First-principles data

MoNb7N8 in Pmmm by vdW-DF-C09 → cell volume V (16 atoms) 168.8 Å³
praseodymium oxytelluride (Pr2O2Te) in P-3m1 by PBEsol → cell volume V (5 atoms) 100.1 Å³
Ba2SnSb2 in Cmc2_1 by r²SCAN+rVV10 → cell volume V 758.6 Å³, number of formula units Z 4
TbMnO3 in Pnma by SCAN → cell volume V 225.0 Å³, number of formula units Z 4, volume per atom 11.25 Å³
CdO in Fm-3m by optB86b-vdW → cell volume V (8 atoms) 106.3 Å³
SbSeCl9 in P2_1/m by r²SCAN+rVV10 → cell volume V (Z = 4) 1184 Å³
CaSn2Te3 in P-3m1 by r2SCAN → cell volume V (6 atoms) 197.2 Å³
LaAgO3 in Ama2 by PBEsol → cell volume V (20 atoms) 293.6 Å³, volume per atom 14.68 Å³